First-principles data

## Ag4SBr2 (#11)
r2SCAN+rVV10 results
ΔE_hull: 61 meV/atom
cohesive energy of the solid: 2.91 eV per atom
calculated density: 6.28 g/cm³

## Ca3Bi2Te6 (#166)
r2SCAN+rVV10 results
remark: without LO-TO splitting
highest phonon wavenumber at q = 0 (without LO–TO splitting): 228 cm^-1

## PrZr3F15 (#160)
r2SCAN results
powder SHG coefficient: 0.24 pm/V
maximum SHG coefficient d for parallel pump and harmonic polarizations: 0.38 pm/V
Miller δ: 0.080 pm/V

## BaB5O7F3 (#36), temp. 300 K
r2SCAN results
median group velocity vg of the heat carriers in the most thermally resistive direction: 2.0 km/s
median lifetime of the phonons responsible for heat conduction along the hardest heat-flow direction: 1.4 ps

## NbVF6 (#2)
r2SCAN+U results
computed smallest direct gap: 0.61 eV

## Ag9GaAl2 (P4/mmm)
r2SCAN results
Drude plasma energy ħΩ_p: 7.73 eV
RMS Fermi velocity: 11.5 ×10⁵ m/s
interconnect figure of merit ρλ: 9.82 ×10⁻¹⁶ Ω m²
minimum plasma energy ħω_p: 7.64 eV
highest plasma frequency ωp in any direction: 7.78 eV
ρ0λ along the best axis: 9.77 ×10⁻¹⁶ Ω m²

## CaRu4Ge6 (#121), (100) face, t_film = 9.7 Å
PBEsol results
WF: 4.15 eV

## Fr2RbCmF6 (#225)
r2SCAN results
conduction-band effective mass: 0.43 m_0